DFT results

Q: What does r2SCAN + SOC give for triclinic Ba9 C1 N10 Nb2 O1 (space group P-1, no. 2)?
A: The VB spin splitting is 0.00 meV, the linear spin-splitting coefficient for holes is 0.00 eV Å, the spin-orbit-induced spin splitting in the conduction band is 0.00 meV and the spin-splitting strength α in the conduction band is 0.00 eV Å.

Q: What does r2SCAN + SOC give for monoclinic Ge2 S5 Sr2 (space group P21/c, no. 14)?
A: The VB spin splitting is 0.00 meV, the linear spin-splitting coefficient for holes is 0.00 eV Å, the spin-orbit-induced spin splitting in the conduction band is 0.00 meV and the spin-splitting strength α in the conduction band is 0.00 eV Å.